Within PBE+U, K1 O3 Sr1 V1 in Cmce is found to have a magnetic moment of 0.00 μB per formula unit. rhombohedral Sb2Se3 in R-3m was studied in r²SCAN+D4, where its magnetic moment equals 0.00 μB per formula unit. KYPuCl6 in P-31c was studied in r²SCAN+rVV10, where its magnetic moment equals 6.00 μB per formula unit. Within r2SCAN, O4 Se1 Zn2 in P2₁3 is found to have a magnetic moment of 0.00 μB per formula unit. Within r2SCAN, Al2 B1 O6 Y1 in P2₁/c is found to have a magnetic moment of 0.00 μB per formula unit. Ba1 La2 Sn1 Te2 in Cmcm was studied in r2SCAN, where its magnetic moment equals 0.00 μB per formula unit. Within r²SCAN+U+rVV10, Cu2O in P21/m is found to have a magnetic moment of 0.00 μB per formula unit. Ag3NbSe4 in I-43m was studied in r²SCAN+rVV10, where its magnetic moment equals 0.00 μB per formula unit. Within RPBE, Fe2 Pd9 Pt1 in P4/mmm (remark: another spin order may be lower) is found to have a magnetic moment of 9.34 μB per formula unit. B2 Hf1 O6 Sr1 in R3̄ was studied in r2SCAN, where its magnetic moment equals 0.00 μB per formula unit. Within r²SCAN+rVV10, Ge1 In2 Sr3 in Cmcm is found to have a magnetic moment of 0.00 μB per formula unit. Within r²SCAN+rVV10, Al9 N9 Sr19 in C2/m (remark: the magnetic order is undecided) is found to have a magnetic moment of 0.47 μB per formula unit. Within r2SCAN, Cr1 Rh6 V1 in P4/mmm is found to have a magnetic moment of 1.75 μB per formula unit. Within r2SCAN, Al3 Sc5 in C2/m (remark: the magnetic order is undecided) is found to have a magnetic moment of 0.28 μB per formula unit. Mn2 P12 W1 in C2/c was studied in r2SCAN, where its magnetic moment equals 0.00 μB per formula unit. Br1 I1 Zn1 in Cc was studied in r²SCAN+rVV10, where its magnetic moment equals 0.00 μB per formula unit. Within r2SCAN, Cs1 Hg1 Sb1 in I4/mmm is found to have a magnetic moment of 0.00 μB per formula unit. B5 Ba10 Cu1 N12 in P4₂/mnm was studied in r2SCAN, where its magnetic moment equals 0.00 μB per formula unit. Within r2SCAN, Cr4 Lu1 Sc1 Si4 in C2/m is found to have a magnetic moment of 0.00 μB per formula unit. Within PBEsol, Ag1 Li3 Ni3 O8 in R3̄m (remark: another spin order may be lower) is found to have a magnetic moment of 2.74 μB per formula unit. Within r2SCAN, Ni1 Rh1 Y3 in P2₁/m is found to have a magnetic moment of 0.00 μB per formula unit. Within r²SCAN+U, CuFe2O4 in P-1 is found to have a magnetic moment of 0.00 μB per formula unit. Mg1 Zr3 in Pm3̄m was studied in r²SCAN+rVV10, where its magnetic moment equals 0.00 μB per formula unit. bismuth scandium oxide in C2/c was studied in r²SCANh, where its magnetic moment equals 0.00 μB per formula unit. Within r²SCAN+rVV10, Br3 Cs1 Cu2 in Cmcm is found to have a magnetic moment of 0.00 μB per formula unit. MnCuAs in Pnma was studied in PBE, where its magnetic moment equals 0.00 μB per formula unit. Hf1 Os1 Si1 in P6̄2m was studied in LDA, where its magnetic moment equals 0.00 μB per formula unit. Within r2SCAN, Mg1 O4 Sr1 Ti1 in P4/nbm is found to have a magnetic moment of 0.00 μB per formula unit. Within r²SCAN+U, Mg32BeV7O40 in P4/m (remark: the magnetic order is undecided) is found to have a magnetic moment of 3.00 μB per formula unit. Within HSE06, Li1 Na2 Sb1 in F4̄3m is found to have a magnetic moment of 0.00 μB per formula unit. Within HSE06, Y8MnFe4Sc3O24 in Cc is found to have a magnetic moment of 0.00 μB per formula unit. Within PBEsol, Co3 Fe1 Pd1 in P1̄ (remark: another spin order may be lower) is found to have a magnetic moment of 7.92 μB per formula unit.